| compound | space group | theory | least vertical distance from the electrons' band to the next, near its edge, in HSE06, up to 5 eV [eV] | limited density-of-states mass of the electrons in HSE06 [mₑ] |
|---|---|---|---|---|
| cubic Th₃N₄ | I4̄3d | HSE06 hybrid DFT | 0.00 | 0.99 |